According to PBEsol+DMFT, TiTa2NbC4 (space group P4/mmm, #123) has an electronic specific heat coefficient C_el/T of 6.168 mJ/(mol K²).
At the PBEsol+DMFT level, Nb5Mo (space group Cmmm) shows an electronic specific heat coefficient C_el/T of 17.904 mJ/(mol K²).
At the PBEsol+DMFT level, CaRh2GeP (space group I4mm) shows an electronic specific heat coefficient C_el/T of 6.980 mJ/(mol K²).
According to PBEsol+DMFT, CaCuO2 (space group P4/mmm, #123) (+1% uniaxial deformation along [100]) has an electronic specific heat coefficient C_el/T of 3.920 mJ/(mol K²).
According to PBEsol+DMFT, TiAg2 (space group P4/nmm, #129) has an electronic specific heat coefficient C_el/T of 5.040 mJ/(mol K²).
At the PBEsol+DMFT level, Nb2CS2 (space group R-3m) (-0.8% uniaxial strain along [11-20]) shows an electronic specific heat coefficient C_el/T of 3.665 mJ/(mol K²).
According to PBEsol+DMFT, Ti6ZnSi (space group Pm-3, #200) has an electronic specific heat coefficient C_el/T of 30.352 mJ/(mol K²).
According to PBEsol+DMFT, Zr2NiGe (space group P21/m) has an electronic specific heat coefficient C_el/T of 8.676 mJ/(mol K²).
According to PBEsol+DMFT, Co6PtGe4 (space group P3m1) (-3% biaxial strain in the (0001) plane) has an electronic specific heat coefficient C_el/T of 53.78 mJ/(mol K²).
According to PBEsol+DMFT, CrB-type NbB (space group Cmcm) (+2.25% biaxial strain in the (001) plane) has an electronic specific heat coefficient C_el/T of 1.456 mJ/(mol K²). Measurements on unstrained NbB (Cmcm) find a Sommerfeld coefficient of 1.39 mJ/(mol K²) (traces of Nb3B2).
At the PBEsol+DMFT level, V2Pd2GeSi (space group Pmc21) shows an electronic specific heat coefficient C_el/T of 34.410 mJ/(mol K²).
At the PBEsol+DMFT level, PdNi2In (space group P4/mmm, #123) (+1% (001) biaxial strain) shows an electronic specific heat coefficient C_el/T of 28.840 mJ/(mol K²).
According to PBEsol+DMFT, LaCoBi2 (space group P4/nmm, #129) has an electronic specific heat coefficient C_el/T of 27.732 mJ/(mol K²).
At the PBEsol+DMFT level, TaVMn4Ga2 (space group I4/mmm) shows an electronic specific heat coefficient C_el/T of 125.76 mJ/(mol K²).
At the PBEsol+DMFT level, CuMoSe4 (space group P-1, #2) shows an electronic specific heat coefficient C_el/T of 7.692 mJ/(mol K²).
According to PBEsol+DMFT, MoVSe4 (space group P-6m2) has an electronic specific heat coefficient C_el/T of 15.090 mJ/(mol K²).
According to PBEsol+DMFT, IrNi2InB (space group P4/mmm) has an electronic specific heat coefficient C_el/T of 7.620 mJ/(mol K²).
At the PBEsol+DMFT level, W2MoVO8 (space group Cmm2, #35) shows an electronic specific heat coefficient C_el/T of 29.82 mJ/(mol K²).
At the PBEsol+DMFT level, Ir2RhAl3 (space group Cmmm, #65) shows an electronic specific heat coefficient C_el/T of 4.374 mJ/(mol K²).
At the PBEsol+DMFT level, the (110) facet of Ir2Co2NiAl5 (space group P2/m, #10) (7.9 Å slab) shows an electronic specific heat coefficient C_el/T of 20.69 mJ/(mol K²).
At the PBEsol+DMFT level, Hf4MnFeIr2 (space group P4/mmm, #123) (SL with (m, n) = (1, 1)) shows an electronic specific heat coefficient C_el/T of 24.064 mJ/(mol K²).
At the PBEsol+DMFT level, TaVSi2AsP (space group P4mm, #99) shows an electronic specific heat coefficient C_el/T of 4.716 mJ/(mol K²).
According to PBEsol+DMFT, VGe (space group P213, #198) has an electronic specific heat coefficient C_el/T of 3.174 mJ/(mol K²).
At the PBEsol+DMFT level, V4CrCo3 (space group P4/mmm, #123) (+1% (001) biaxial strain) shows an electronic specific heat coefficient C_el/T of 75.432 mJ/(mol K²).
At the PBEsol+DMFT level, Hf2ZrPd4Ge2Si2 (space group Immm) shows an electronic specific heat coefficient C_el/T of 4.82 mJ/(mol K²).
According to PBEsol+DMFT, BaIrRhB2 (space group I-4m2, #119) has an electronic specific heat coefficient C_el/T of 3.035 mJ/(mol K²).
According to PBEsol+DMFT, Sr2AuNi2 (space group Immm) has an electronic specific heat coefficient C_el/T of 8.060 mJ/(mol K²).
At the PBEsol+DMFT level, Co2Pt2Cu3 (space group C2/m, #12) (-0.75% (001) biaxial strain) shows an electronic specific heat coefficient C_el/T of 114.03 mJ/(mol K²).
At the PBEsol+DMFT level, the (001) facet of WMo2O6 (space group P42/mnm, #136) (4.0 Å slab) shows an electronic specific heat coefficient C_el/T of 6.930 mJ/(mol K²).
According to PBEsol+DMFT, IrRhZnSi (space group F-43m, #216) has an electronic specific heat coefficient C_el/T of 4.428 mJ/(mol K²).
According to PBEsol+DMFT, IrRh2Zn (space group I4/mmm) has an electronic specific heat coefficient C_el/T of 7.456 mJ/(mol K²).
At the PBEsol+DMFT level, Ta2MoSi6 (space group C222, #21) shows an electronic specific heat coefficient C_el/T of 5.958 mJ/(mol K²).